Computed values

HSE06 gives a substitutionally disordered alloy of Cu0.875Ag0.125AlS2 (space group I-42d) a gaps to the conduction edge at other points (zone-boundary point k = (0, 0, 1)) of 3.38 eV. HSE06 predicts that a substitutionally disordered alloy of Mg0.143Zn0.857V2O6 (space group C2/m) has a gaps to the conduction edge at other points (zone-boundary point k = (0.5, 0.5, 0)) of 3.90 eV, a gaps to the conduction edge at other points (near k = (0.47, 0.36, 0.34)) of 3.90 eV, a gaps to the conduction edge at other points (zone-boundary point k = (0, 0, 0.5)) of 3.97 eV, a gaps to the conduction edge at other points (near k = (0.83, 0, −0.24)) of 4.22 eV and a gaps to the conduction edge at other points (zone-boundary point k = (1, 0, −0.5)) of 4.26 eV. HSE06 gives a substitutionally disordered alloy of HfSTe (space group P-3m1) a gaps to the conduction edge at other points (M) of 0.82 eV and a gaps to the conduction edge at other points (near k = (0, 0.29, 0.26)) of 0.94 eV. HSE06 gives a random alloy of Mg0.25Zn0.75SiP2 (space group I-42d) a gaps to the conduction edge at other points (near k = (0.1, 0, 1)) of 2.18 eV. HSE06 predicts that a substitutionally disordered alloy of Mo0.361W0.639Se2 (space group P63/mmc) has a gaps to the conduction edge at other points (K) of 1.65 eV.